Sc5P4Se (I4/m) | DFT (r2SCAN) | L* (CIELAB colour): 68 | CIELAB a* (+ red, − green): -2 | CIELAB b* (+ yellow, − blue): 0.00 | colour coordinate C* (CIELAB): 2
AuSnIrS3 (Cmcm) | DFT (r2SCAN) | L* (CIELAB colour): 70 | CIELAB a* (+ red, − green): 0.00 | CIELAB b* (+ yellow, − blue): -1 | colour coordinate C* (CIELAB): 1
Mg14ZnSi (P-6m2) | DFT (r2SCAN) | L* (CIELAB colour): 95 | CIELAB a* (+ red, − green): 0.00 | CIELAB b* (+ yellow, − blue): 0.00 | colour coordinate C* (CIELAB): 0.00
ZrPt5As (P4/mmm) | DFT (r2SCAN) | L* (CIELAB colour): 80 | CIELAB a* (+ red, − green): 0.00 | CIELAB b* (+ yellow, − blue): -4 | colour coordinate C* (CIELAB): 4
Sc3SbPO (P21/m) | DFT (r2SCAN) | L* (CIELAB colour): 67 | CIELAB a* (+ red, − green): -3 | CIELAB b* (+ yellow, − blue): -2 | colour coordinate C* (CIELAB): 4
TaRu (P4/mmm) | DFT (r2SCAN) | L* (CIELAB colour): 76 | CIELAB a* (+ red, − green): 2 | CIELAB b* (+ yellow, − blue): -6 | colour coordinate C* (CIELAB): 6
Zr2GaSi (Amm2) | DFT (r2SCAN) | L* (CIELAB colour): 75 | CIELAB a* (+ red, − green): 1 | CIELAB b* (+ yellow, − blue): 3 | colour coordinate C* (CIELAB): 3
AuSn3P (P21/m) | r2SCAN+rVV10 | L* (CIELAB colour): 81 | CIELAB a* (+ red, − green): 2 | CIELAB b* (+ yellow, − blue): 1 | colour coordinate C* (CIELAB): 3
TaNbIrPt (Pmmm) | DFT (r2SCAN) | L* (CIELAB colour): 80 | CIELAB a* (+ red, − green): -1 | CIELAB b* (+ yellow, − blue): -2 | colour coordinate C* (CIELAB): 2
FeNiAu (Imm2) | DFT (r2SCAN) | L* (CIELAB colour): 85 | CIELAB a* (+ red, − green): -2 | CIELAB b* (+ yellow, − blue): 6 | colour coordinate C* (CIELAB): 6
SrPd2As2 (P4/mmm) | DFT (r2SCAN) | L* (CIELAB colour): 72 | CIELAB a* (+ red, − green): -2 | CIELAB b* (+ yellow, − blue): 7 | colour coordinate C* (CIELAB): 7
Ba2Au5Ga2 (P4/mmm) | DFT (r2SCAN) | L* (CIELAB colour): 73 | CIELAB a* (+ red, − green): 4 | CIELAB b* (+ yellow, − blue): -1 | colour coordinate C* (CIELAB): 4